Calculated properties

With r²SCAN+rVV10, we obtain for CaAg(010) grown on Ag₂BaSnSe₄(010) (remark: this method failed a lab check: work of separation) an interface separation energy of 1.19 J/m^2.
With r²SCAN+rVV10, we obtain for As₂Te₃(100) grown on tetragonal PbTiO₃(100) an interface separation energy of 0.285 J/m^2, a shortest film–substrate distance of 2.92 angstrom and a dipole-induced potential shift at the interface of -0.349 eV.
Calculations on Pnna BiNbO4(010) on Pcca BiGaO3(010), fit 2 with r²SCAN+rVV10 yield an interface separation energy of 1.71 J/m^2, a shortest film–substrate distance of 2.14 angstrom and a dipole-induced potential shift at the interface of -0.230 eV.
With r²SCAN+rVV10, we obtain for C2/c SrGeO3(11-1) on Fm-3m LiCl(100) an interface separation energy of 0.502 J/m^2, a shortest film–substrate distance of 1.80 angstrom and a dipole-induced potential shift at the interface of -0.0428 eV.
Calculations on ZrB₂(101̄1) grown on MgAl₂C₂(0001) with r²SCAN+rVV10 (remark: this method failed a lab check: work of separation) yield an interface separation energy of 1.91 J/m^2.
With r²SCAN+rVV10, we obtain for R-3m Pt3Te4(0001) on F-43m ZnSe(111)A (remark: this method failed a lab check: work of separation) an interface separation energy of 0.545 J/m^2.
With r²SCAN+rVV10, we obtain for MoN(101̄0) grown on SrNb₄O₆(001) an interface separation energy of 1.68 J/m^2, a shortest film–substrate distance of 2.05 angstrom and a contact potential Vc of 1.19 eV.
Calculations on HfB₂(101̄1) grown on CuCl(110) with r²SCAN+rVV10 (remark: this method failed a lab check: work of separation) yield an interface separation energy of 1.44 J/m^2.
Calculations on Ga(001) grown on hexagonal ZnS(0001)A [4H polytype] with r²SCAN+rVV10 (remark: this method failed a lab check: work of separation) yield an interface separation energy of 0.96 J/m^2.
Calculations on CoSi(100) grown on Ag(100) with r²SCAN+rVV10 yield an interface separation energy of 2.19 J/m^2, a shortest film–substrate distance of 2.45 angstrom and a contact potential Vc of 0.28 eV.
With r²SCAN+rVV10, we obtain for CaTe(100) grown on PbS(100) an interface separation energy of 0.438 J/m^2, a shortest film–substrate distance of 2.98 angstrom and a dipole-induced potential shift at the interface of -0.0269 eV.
With r²SCAN+rVV10, we obtain for YNi₂(111) grown on trigonal La₂O₃(0001) (remark: this method failed a lab check: work of separation) an interface separation energy of 1.60 J/m^2.
With r²SCAN+rVV10, we obtain for TiAl(110) grown on Ti(101̄1) an interface separation energy of 3.87 J/m^2, a shortest film–substrate distance of 2.68 angstrom and a contact potential Vc of 0.195 eV.
With r²SCAN+rVV10, we obtain for rhombohedral Ga₂O₃(0001) grown on SrMg₂As₂(0001) an interface separation energy of 1.76 J/m^2, a shortest film–substrate distance of 2.00 angstrom and a dipole-induced potential shift at the interface of 0.297 eV.
With r²SCAN+rVV10, we obtain for VFeSb(110) grown on Ge(110) an interface separation energy of 3.05 J/m^2, a shortest film–substrate distance of 2.30 angstrom and a dipole-induced potential shift at the interface of -0.0989 eV.
With r²SCAN+rVV10, we obtain for the Ag(111)/W₂C(111) (ζ-Fe2N type) interface a work of interfacial separation per unit area of 2.44 J/m^2, an interfacial work of adhesion (bounded above by 2γ of the metal) of 2.44 J/m^2, an equilibrium contact angle of 15 deg and an equilibrium interfacial distance d0 of 1.74 angstrom.
Calculations on the Zr(0001)/ZnF₂(110) (rutile type) interface with r²SCAN+rVV10 (remark: the interface didn't stay intact; this method failed its lab check) yield a work of interfacial separation per unit area of 2.42 J/m^2, an interfacial work of adhesion (bounded above by 2γ of the metal) of 2.42 J/m^2 and an equilibrium contact angle of 76 deg.
Calculations on LiBr(110) grown on Gd₂O₃(110) with r²SCAN+rVV10 yield an interface separation energy of 1.19 J/m^2, a shortest film–substrate distance of 1.84 angstrom and a dipole-induced potential shift at the interface of 2.87 eV.
Calculations on Ta₂Si(211) grown on InSb(110) with r²SCAN+rVV10 (remark: this method failed a lab check: work of separation) yield an interface separation energy of 1.81 J/m^2.
Calculations on Pm-3m RuAl(110) on Im-3m V(110), fit 2 with r²SCAN+rVV10 yield an interface separation energy of 5.75 J/m^2, a shortest film–substrate distance of 2.47 angstrom and a contact potential Vc of -0.149 eV.
With r²SCAN+rVV10, we obtain for SnO₂(101) grown on Mg₂PN₃(100) an interface separation energy of 2.40 J/m^2, a shortest film–substrate distance of 1.90 angstrom and a dipole-induced potential shift at the interface of 3.21 eV.
Calculations on F-43m SiGe(110) on Pna21 MgSiN2(010), fit 2 with r²SCAN+rVV10 yield an interface separation energy of 1.96 J/m^2, a shortest film–substrate distance of 1.75 angstrom and a dipole-induced potential shift at the interface of 1.33 eV.
With r²SCAN+rVV10, we obtain for Ta₂C(011̄1) grown on Ta₂N(112̄1̄) an interface separation energy of 5.59 J/m^2, a shortest film–substrate distance of 2.16 angstrom and a contact potential Vc of 0.248 eV.
With r²SCAN+rVV10, we obtain for HoAs(100) grown on VIr₃(100) an interface separation energy of 3.15 J/m^2, a shortest film–substrate distance of 2.53 angstrom and a contact potential Vc of -1.13 eV.